| Formula | Space group | Method | Result |
|---|---|---|---|
| tetragonal Fe$_{2}$Pt$_{3}$Ag | P4/mmm | r2SCAN | ω$_{p}$ 6.51 eV; Fermi-surface rms average of v$_{F}$ 6.01 ×10⁵ m/s; ρλ 8.38 ×10⁻¹⁶ Ω m²; lowest plasma frequency ω$_{p}$ 5.48 eV; maximum plasma energy ħω_p 6.98 eV; ρ$_{0λ}$ along the best axis 6.92 ×10⁻¹⁶ Ω m² |
| orthorhombic In$_{5}$Sn$_{7}$ | Pmm2 | r2SCAN | ω$_{p}$ 7.37 eV; Fermi-surface rms average of v$_{F}$ 10.7 ×10⁵ m/s; ρλ 10.3 ×10⁻¹⁶ Ω m²; lowest plasma frequency ω$_{p}$ 6.66 eV; maximum plasma energy ħω_p 7.97 eV; ρ$_{0λ}$ along the best axis 8.70 ×10⁻¹⁶ Ω m² |
| tetragonal Sr$_{3}$Sn$_{4}$Sb | I4/mcm | r2SCAN | ω$_{p}$ 1.99 eV; Fermi-surface rms average of v$_{F}$ 3.04 ×10⁵ m/s; ρλ 41.5 ×10⁻¹⁶ Ω m²; lowest plasma frequency ω$_{p}$ 1.83 eV; maximum plasma energy ħω_p 2.07 eV; ρ$_{0λ}$ along the best axis 40.3 ×10⁻¹⁶ Ω m² |
| CaAg4Al2 | I4/mmm | r2SCAN | ω$_{p}$ 5.68 eV; Fermi-surface rms average of v$_{F}$ 9.10 ×10⁵ m/s; ρλ 14.3 ×10⁻¹⁶ Ω m²; lowest plasma frequency ω$_{p}$ 5.03 eV; maximum plasma energy ħω_p 5.97 eV; ρ$_{0λ}$ along the best axis 12.8 ×10⁻¹⁶ Ω m² |
| Sc3NbRu4 | I4/mmm | r2SCAN | ω$_{p}$ 5.64 eV; Fermi-surface rms average of v$_{F}$ 7.12 ×10⁵ m/s; ρλ 11.7 ×10⁻¹⁶ Ω m²; lowest plasma frequency ω$_{p}$ 5.34 eV; maximum plasma energy ħω_p 5.78 eV; ρ$_{0λ}$ along the best axis 11.1 ×10⁻¹⁶ Ω m² |
| tetragonal Ca$_{2}$Cu$_{3}$AgP$_{4}$ | P$\bar{4}$m2 | r2SCAN | ω$_{p}$ 4.19 eV; Fermi-surface rms average of v$_{F}$ 5.68 ×10⁵ m/s; ρλ 18.0 ×10⁻¹⁶ Ω m²; lowest plasma frequency ω$_{p}$ 2.22 eV; maximum plasma energy ħω_p 4.89 eV; ρ$_{0λ}$ along the best axis 13.5 ×10⁻¹⁶ Ω m² |
| triclinic Cu$_{5}$Au$_{4}$ | P$\bar{1}$ | r2SCAN | ω$_{p}$ 7.55 eV; Fermi-surface rms average of v$_{F}$ 10.6 ×10⁵ m/s; ρλ 9.45 ×10⁻¹⁶ Ω m²; lowest plasma frequency ω$_{p}$ 7.09 eV; maximum plasma energy ħω_p 7.97 eV; ρ$_{0λ}$ along the best axis 8.56 ×10⁻¹⁶ Ω m² |
| rhombohedral Ti$_{5}$V$_{8}$ | R$\bar{3}$m | r2SCAN | ω$_{p}$ 2.50 eV; Fermi-surface rms average of v$_{F}$ 1.70 ×10⁵ m/s; ρλ 15.2 ×10⁻¹⁶ Ω m²; lowest plasma frequency ω$_{p}$ 1.53 eV; maximum plasma energy ħω_p 2.87 eV; ρ$_{0λ}$ along the best axis 11.9 ×10⁻¹⁶ Ω m² |
| rhombohedral MgPd$_{2}$In$_{4}$ | R$\bar{3}$m | r2SCAN | ω$_{p}$ 6.52 eV; Fermi-surface rms average of v$_{F}$ 9.66 ×10⁵ m/s; ρλ 11.7 ×10⁻¹⁶ Ω m²; lowest plasma frequency ω$_{p}$ 4.76 eV; maximum plasma energy ħω_p 7.25 eV; ρ$_{0λ}$ along the best axis 9.73 ×10⁻¹⁶ Ω m² |
| orthorhombic PaFeSi | Cmcm | r2SCAN | ω$_{p}$ 3.49 eV; Fermi-surface rms average of v$_{F}$ 3.49 ×10⁵ m/s; ρλ 14.8 ×10⁻¹⁶ Ω m²; lowest plasma frequency ω$_{p}$ 3.09 eV; maximum plasma energy ħω_p 3.68 eV; ρ$_{0λ}$ along the best axis 11.9 ×10⁻¹⁶ Ω m² |
| monoclinic Y$_{3}$Mg$_{4}$S$_{8}$ | C2/m | r2SCAN | ω$_{p}$ 2.56 eV; Fermi-surface rms average of v$_{F}$ 5.90 ×10⁵ m/s; ρλ 46.3 ×10⁻¹⁶ Ω m²; lowest plasma frequency ω$_{p}$ 1.48 eV; maximum plasma energy ħω_p 3.08 eV; ρ$_{0λ}$ along the best axis 33.6 ×10⁻¹⁶ Ω m² |
| CaMgAl | Imma | r2SCAN | ω$_{p}$ 5.17 eV; Fermi-surface rms average of v$_{F}$ 6.78 ×10⁵ m/s; ρλ 13.3 ×10⁻¹⁶ Ω m²; lowest plasma frequency ω$_{p}$ 4.52 eV; maximum plasma energy ħω_p 6.13 eV; ρ$_{0λ}$ along the best axis 10.1 ×10⁻¹⁶ Ω m² |
| orthorhombic Fe$_{2}$Pd$_{6}$Cu | Fmmm | r2SCAN | ω$_{p}$ 5.55 eV; Fermi-surface rms average of v$_{F}$ 5.42 ×10⁵ m/s; ρλ 11.8 ×10⁻¹⁶ Ω m²; lowest plasma frequency ω$_{p}$ 5.47 eV; maximum plasma energy ħω_p 5.59 eV; ρ$_{0λ}$ along the best axis 10.6 ×10⁻¹⁶ Ω m² |
| tetragonal YRhIrGa$_{2}$ | I$\bar{4}$m2 | r2SCAN | ω$_{p}$ 4.87 eV; Fermi-surface rms average of v$_{F}$ 6.33 ×10⁵ m/s; ρλ 14.0 ×10⁻¹⁶ Ω m²; lowest plasma frequency ω$_{p}$ 4.21 eV; maximum plasma energy ħω_p 5.97 eV; ρ$_{0λ}$ along the best axis 10.1 ×10⁻¹⁶ Ω m² |
| tetragonal Ca$_{2}$Ir$_{3}$ZnGe$_{4}$ | P$\bar{4}$m2 | r2SCAN | ω$_{p}$ 4.35 eV; Fermi-surface rms average of v$_{F}$ 4.95 ×10⁵ m/s; ρλ 13.8 ×10⁻¹⁶ Ω m²; lowest plasma frequency ω$_{p}$ 2.80 eV; maximum plasma energy ħω_p 4.94 eV; ρ$_{0λ}$ along the best axis 10.7 ×10⁻¹⁶ Ω m² |
| cubic VCo$_{2}$Zn | Fm$\bar{3}$m | r2SCAN | ω$_{p}$ 3.47 eV; Fermi-surface rms average of v$_{F}$ 3.90 ×10⁵ m/s; ρλ 16.8 ×10⁻¹⁶ Ω m² |